r2SCAN with spin–orbit coupling predicts that TiMnRh2 (space group P4/mmm) has a μ₀M_spin of 0.99 T.